At the r2SCAN with HSE06 band edges level, Ge_S in cubic zinc(II) sulfide shows an emission linewidth at room temperature for electron capture by the +1 charge state of 0.40 eV.
According to r2SCAN+rVV10, hexagonal GaRhTi [No. 194] has an atomic volume of 14.4 A^3/atom.
At the r2SCAN level, monoclinic Bi2BaF8 [No. 12] shows a hole band mass in a direction inclined at 24° to [001] of 1.2 m₀, an effective mass of holes in the [101] direction of 2.0 m₀ and an effective mass of holes in the b direction of 3.0 m₀.
According to r2SCAN, monoclinic Rh6Ni5W [No. 12] has a nearest-neighbour Ni–Rh distance of 2.59 Å and a nearest-neighbour W–Rh distance of 2.60 Å.
According to r2SCAN, cubic Ga3Ti3C [No. 227] has a net magnetization of 0.00 μB per atom.
At the rVV10 level, PtSn2Se6 [R-3] shows a calculated density of 6.610 g/cc, a mean NN distance of 2.618 Å, a unit-cell edge length a of 6.747 Å, a length of lattice vector c of 17.33 Å and an average of the 6 shortest interatomic distances from the Pt site of 2.570 Å.
At the r2SCAN level, Th2S5 [Pbcn] shows a ΔE(VB1–VB2) of 0.00 eV.
At the r2SCAN level, tetragonal Ru5WSc4 [No. 123] shows a perceptual lightness L* of 76, an a* value of 4, a b* coordinate in CIELAB colour space of 3 and a C* of 5.
At the MACE-MPA-0 (machine-learned potential) level, Pb5HgSe3Te3 [P3m1] (remark: without LO-TO splitting) shows a top zone-centre optical mode of 153 cm-1.
According to r2SCAN, trigonal ScPt2O6 [No. 162] has an imaginary part of the dielectric constant due to interband transitions at 3 eV of 3.2 and an imaginary part of the dielectric constant due to interband transitions at 5 eV of 8.8.
According to r2SCAN, the (21-30) surface of Y3Si5 [P-62m] has a surface energy of 1.04 J/m².
According to r2SCAN+U, monoclinic Mn4Sr7O15 [No. 14] (at T = 600 K) has a κL along a of 1.1 W/(m K), a lattice thermal conductivity κl in the b direction of 1.2 W/(m K) and a phonon thermal conductivity parallel to c of 1.4 W/(m K).
According to PBEsol, La2Pt3AuAl4 [P-4m2] has an electronic DOS in a window of about ±0.4 eV centered on the Fermi energy of 0.697 states/eV per atom.
According to r2SCAN with HSE06 band edges, Mg_Y in monoclinic Sc3YSe6 [No. 11] has a (0/-) charge transition level above the VBM of 0.03 eV and a (0/-) charge transition level below the CBM of 1.14 eV.
According to r2SCAN, hexagonal RuNb3Zr2 [No. 194] has an atomic volume of 19.3 A^3/atom.
At the HSE06 + spin-orbit coupling level, hole carriers in cubic MgF2 (magnesium difluoride) [No. 205] (remark: The holes are so heavy that they may hop rather than move in bands, which the calculation assumes) shows a Seebeck coefficient α for a doping density of 1e+18/cm³ at room temperature of 809 μV/K, a Seebeck coefficient α for a doping density of 1e+19/cm³ at room temperature of 611 μV/K, a Seebeck coefficient α for a doping density of 1e+20/cm³ at room temperature of 414 μV/K and a Seebeck coefficient α for a doping density of 1e+21/cm³ at room temperature of 226 μV/K.